First-principles data

lead thorium iodide PbThI6 (P-31c, trigonal) by r2SCAN => unit-cell volume 790.2 Å³, number of atoms in the cell 16
Pb4 S1 Sn1 Te4 (C2/m, monoclinic) by PBEsol => cell volume (20 atoms) 625.2 Å³
alpha2-trititanium aluminide by r2SCAN => unit cell volume (8 atoms) 132.5 Å³, volume per atom 16.56 Å³
orthorhombic cadmium diphosphide by r2SCAN => volume of the conventional unit cell (12 atoms) 280.7 Å³
rubidium bismuth fluoride RbBi2F7 (C2, monoclinic) by r2SCAN => conventional cell volume (Z = 2) 348.4 Å³
ZrSn2N4 (R3m) by r2SCAN => unit cell volume (hexagonal axes, 42 atoms) 562.6 Å³
strontium bismuth iodide Sr3Bi4I2 (I4/mmm, tetragonal) by r2SCAN+rVV10 => volume of the unit cell 647.3 Å³, number of formula units Z 2
ordered Cr6Al0.5Ga0.5Ge (Fm-3, cubic) by SevenNet-0 (machine-learned potential) => volume of the unit cell 774.4 Å³, number of atoms in the cell 64
PbCaZrSnO6 (F-43m) by PBEsol => unit-cell volume (40 atoms) 545.0 Å³
Bi6 S2 Te7 (C2/m, monoclinic) by PET-MAD-S 1.6 (machine-learned potential) => unit-cell volume 1035 Å³, number of atoms in the cell 30
Cd1 Cu2 Ge1 S3 Te1 (Cm, monoclinic) by r2SCAN => unit cell volume (16 atoms) 348.9 Å³
In3GaP4 (Cm) by PET-MAD-S 1.6 (machine-learned potential) => cell volume 388.7 Å³, number of atoms in the cell 16
yttrium zirconium niobium germanide YZrNb2Ge2 (P4mm, tetragonal) by PET-MAD-S 1.6 (machine-learned potential) => cell volume V (Z = 1) 120.5 Å³
As1 B4 Ga8 P1 Sb10 (Cm, monoclinic) by PET-OMAD-S (machine-learned potential) => unit-cell volume 1125 Å³, number of atoms in the cell 48, volume per atom 23.43 Å³
yttrium cobalt silicide Y4CoSi2 (Pm, monoclinic) by r2SCAN => unit cell volume (21 atoms) 484.7 Å³
Cu3Au-type Pt3Pb by r2SCAN => volume of the unit cell 68.60 Å³, number of atoms in the cell 4
Br2 Nb1 Se2 Ta1 (Pmn21, orthorhombic) by optB86b-vdW => unit cell volume 266.8 Å³, number of formula units Z 2
ordered SrInAs0.25P0.75 (Pm, monoclinic) by r2SCAN => unit-cell volume (12 atoms) 338.3 Å³, volume per atom 28.19 Å³
strontium magnesium copper hydride SrMgCu2H6 (C2/c, monoclinic) by r2SCAN => volume of the conventional unit cell (Z = 4) 426.4 Å³
Sc4AsS4 (I4/m) by SCAN => unit-cell volume 363.8 Å³, number of formula units Z 2, volume per atom 20.21 Å³
Ge4 S7 Se1 Sn4 (P21, monoclinic) by rev-vdW-DF2 => cell volume V 737.6 Å³, number of formula units Z 2
NaTl8 (P6/mmm) by r2SCAN => unit-cell volume (Z = 1) 267.9 Å³
Be2ZnSe3 (Cc) by r2SCAN => volume of the conventional unit cell (24 atoms) 454.2 Å³, volume per atom 18.92 Å³
As2 Po2 Se1 (R-3m, rhombohedral) by r2SCAN+D3(BJ) => cell volume (hexagonal axes, 15 atoms) 413.5 Å³, volume per atom 27.57 Å³